DFT results

Calculations on SnSHI [C2/m] with r²SCAN+rVV10 shifted to the HSE06 gap yield a refractive index at 589 nm (nearly perpendicular to the ab plane) of 2.79, a refractive index at 589 nm (along b) of 2.89 and a refractive index at 589 nm (at 6° from a) of 3.11.
With r²SCAN+rVV10 shifted to the HSE06 gap, we obtain for C4H2ClF6N3O [P-1] a refractive index at 589 nm (at 46° from a) of 1.44, a refractive index at 589 nm (at 8° from b) of 1.64 and a refractive index at 589 nm (at 39° from c) of 1.88.
Calculations on Cs$_{2}$SiSeS$_{2}$ [C2/m] with r²SCAN+rVV10 shifted to the HSE06 gap yield a refractive index at 589 nm (along b) of 1.91, a refractive index at 589 nm (at 15° from c) of 2.02 and a refractive index at 589 nm (at 21° from a) of 2.06.
Calculations on LaBa$_{2}$TlO$_{5}$ [Cmc2$_{1}$] with r²SCAN shifted to the HSE06 gap yield a refractive index at 589 nm (along a) of 2.22, a refractive index at 589 nm (along b) of 2.23 and a refractive index at 589 nm (along c) of 2.19.
With r²SCAN+U shifted to the HSE06 gap, we obtain for Mn$_{2}$MgSi$_{4}$O$_{12}$ [C2] a refractive index at 589 nm (nearly perpendicular to the ab plane) of 1.68, a refractive index at 589 nm (along b) of 1.84 and a refractive index at 589 nm (at 9° from a) of 1.84.
With r²SCAN shifted to the HSE06 gap, we obtain for CoSr$_{2}$H$_{5}$ [I4mm] a refractive index at 589 nm (across c) of 1.80 and a refractive index at 589 nm (along c) of 2.24.
Calculations on Ga$_{3}$Tl$_{2}$RbF$_{12}$ [R$\bar{3}$m] with r²SCAN shifted to the HSE06 gap yield a refractive index at 589 nm (across c) of 1.59 and a refractive index at 589 nm (along c) of 1.61.
Calculations on BaLi$_{2}$P$_{2}$O$_{7}$ [C2/c] with r²SCAN shifted to the HSE06 gap yield a refractive index at 589 nm (along b) of 1.62, a refractive index at 589 nm (at 4° from a) of 1.63 and a refractive index at 589 nm (nearly perpendicular to the ab plane) of 1.64.
Calculations on Co$_{3}$YBa$_{4}$O$_{12}$ [Cm] with r²SCAN+U shifted to the HSE06 gap yield a refractive index at 589 nm (along b) of 2.60, a refractive index at 589 nm (at 14° from c) of 2.71 and a refractive index at 589 nm (at 34° from a) of 2.84.
With r²SCAN+rVV10 shifted to the HSE06 gap, we obtain for C$_{13}$H$_{11}$NO$_{3}$S [P$\bar{1}$] a refractive index at 589 nm (at 31° from b) of 1.73, a refractive index at 589 nm (at 27° from c) of 1.94 and a refractive index at 589 nm (at 44° from a) of 2.27.
With r²SCAN shifted to the HSE06 gap, we obtain for Zr$_{2}$ON$_{2}$ [P1] a refractive index at 589 nm (at 13° from b) of 2.67, a refractive index at 589 nm (at 26° from a) of 2.69 and a refractive index at 589 nm (at 36° from c) of 2.71.
Calculations on C16H20CuN4O6 [P-1] with r²SCAN+rVV10 shifted to the HSE06 gap yield a refractive index at 589 nm (at 35° from a) of 1.57, a refractive index at 589 nm (at 15° from b) of 1.78 and a refractive index at 589 nm (at 45° from c) of 1.91.
With r²SCAN+rVV10 shifted to the HSE06 gap, we obtain for C$_{16}$H$_{14}$Ag$_{4}$I$_{5}$N [Pc] a refractive index at 589 nm (along b) of 2.11, a refractive index at 589 nm (at 5° from c) of 2.15 and a refractive index at 589 nm (nearly perpendicular to the bc plane) of 2.23.
With r²SCAN+rVV10 shifted to the HSE06 gap, we obtain for C$_{7}$H$_{5}$FO$_{3}$ [P2$_{1}$/c] a refractive index at 589 nm (at 35° from c) of 1.69, a refractive index at 589 nm (along b) of 1.82 and a refractive index at 589 nm (at 47° from a) of 2.01.
With r²SCAN+U shifted to the HSE06 gap, we obtain for Fe$_{2}$OF$_{3}$ [Pmn2$_{1}$] a refractive index at 589 nm (along a) of 2.03, a refractive index at 589 nm (along b) of 1.76 and a refractive index at 589 nm (along c) of 1.77.
With r²SCAN shifted to the HSE06 gap, we obtain for KAl2O2(PO4) [C2/c] a refractive index at 589 nm (at 6° from a) of 1.57, a refractive index at 589 nm (along b) of 1.58 and a refractive index at 589 nm (nearly perpendicular to the ab plane) of 1.59.